Computed values

Within DFT-PBEsol, tetragonal K2SnSrTe4 [I-42m] is found to have a cell volume V of 559.6 Å³ and a number of atoms in the cell of 16.

orthorhombic Ag2CaTe4Zr [Cmm2] was studied in SevenNet-l3i5 (machine-learned potential), where its conventional cell volume (Z = 2) equals 466.1 Å³.

wurtzite CdTe was studied in DFT-PBE, where its volume of the conventional unit cell (4 atoms) equals 146.1 Å³.

Within PET-MAD-S 1.6 (machine-learned potential), cubic CdNaP [F-43m] is found to have a unit cell volume (Z = 4) of 258.0 Å³.

orthorhombic AlGaIn3N5 [Imm2] was studied in DFT-r2SCAN, where its cell volume equals 271.1 Å³ and its number of formula units Z equals 2.

monoclinic Pb2Se6TiZr [Cm] was studied in DFT-PBEsol, where its unit-cell volume equals 547.5 Å³ and its number of formula units Z equals 2.

monoclinic AsH8Na2O10P [Pm] was studied in DFT-PBEsol, where its unit cell volume (22 atoms) equals 218.3 Å³ and its volume per atom equals 9.924 Å³.

Within GFN1-xTB (tight binding), Ga3PAs2 [I4/mmm] is found to have a volume of the conventional unit cell of 229.7 Å³ and a number of atoms in the cell of 12.

monoclinic AlCu2Ni [P2/m] was studied in DFT-PBEsol, where its unit-cell volume equals 46.70 Å³ and its number of formula units Z equals 1.

triclinic BaCrO7P2 [P-1] was studied in r2SCAN+U, where its cell volume equals 290.6 Å³ and its number of formula units Z equals 2.

cubic K3S3Sb [P213] was studied in r2SCAN+rVV10, where its unit cell volume (28 atoms) equals 826.8 Å³.

trigonal AgCaNi2Zn2 [P-3m1] was studied in DFT-HSE06, where its unit cell volume (6 atoms) equals 102.0 Å³.

Within DFT-r2SCAN, trigonal Al2Cd2Hf8N5 [P-3m1] is found to have a conventional cell volume (17 atoms) of 258.7 Å³.

monoclinic CdS2SeTeZn3 [Cm] was studied in Stillinger-Weber (force field), where its cell volume equals 384.9 Å³ and its number of formula units Z equals 2.

trigonal Al2HfO6Zn [P-3m1] was studied in MACE-MPA-0+D3(BJ) (machine-learned potential), where its unit cell volume (Z = 1) equals 112.2 Å³ and its volume per atom equals 11.22 Å³.

Within DFT-HSE06, post-perovskite CaO3Pt is found to have a unit cell volume (20 atoms) of 226.9 Å³.

Within DFT-r2SCAN, hexagonal HW [P63/mmc] is found to have a unit cell volume of 35.12 Å³ and a number of formula units Z of 2.

Within DFT-r2SCAN, orthorhombic BCTh2 [Cmcm] is found to have a cell volume V (16 atoms) of 305.3 Å³ and a volume per atom of 19.08 Å³.

Within DFT-HSE06, tetragonal HfNiRuSi2 [I-4m2] is found to have a volume of the unit cell of 141.9 Å³ and a number of formula units Z of 2.

Y3Co2Ni [P4/mmm] was studied in DFT-r2SCAN, where its unit cell volume (Z = 1) equals 116.1 Å³.

Ti3AuO [Pm-3m] was studied in DFT-r2SCAN, where its unit cell volume equals 69.70 Å³ and its number of formula units Z equals 1.

rhombohedral Ga3In2N5 [R3m] was studied in DFT-r2SCAN, where its unit cell volume (hexagonal axes, 30 atoms) equals 392.4 Å³.

Within DFT-PBE, rhombohedral AgGe4Mn6 [R-3m] is found to have a unit cell volume (hexagonal axes) of 465.6 Å³ and a number of formula units Z of 3.

Rb4Br3I [Cmmm] was studied in BEEF-vdW, where its cell volume equals 750.4 Å³ and its number of formula units Z equals 2.

Within DFT-PBEsol, orthorhombic I5LiNa4 [Immm] is found to have a conventional cell volume of 628.3 Å³ and a number of formula units Z of 2.

monoclinic Ba4Ca5Se3Te6 [C2] was studied in DFT (LDA), where its volume of the unit cell equals 1173 Å³, its number of atoms in the cell equals 36 and its volume per atom equals 32.58 Å³.

Within DFT-PBEsol, monazite-type BiO4P [P21/c] is found to have a unit-cell volume of 296.4 Å³ and a number of formula units Z of 4.

Within r2SCAN+rVV10, rhombohedral AsBi [R3m] is found to have a cell volume V (hexagonal axes) of 167.0 Å³ and a number of formula units Z of 3.

tetragonal NbRbSe4Tl2 [I-42m] was studied in TM, where its volume of the conventional unit cell (Z = 2) equals 498.0 Å³.

Within rev-vdW-DF2, orthorhombic Se3Te [Cmmm] is found to have a conventional cell volume of 203.3 Å³ and a number of formula units Z of 2.

orthorhombic Li4O4Pb [Cmcm] was studied in MACE-MPA-0 (machine-learned potential), where its volume of the unit cell (Z = 4) equals 414.0 Å³.

Within rev-vdW-DF2, trigonal As2CuGaSe6 [P-31c] is found to have a conventional cell volume of 472.4 Å³, a number of formula units Z of 2 and a volume per atom of 23.62 Å³.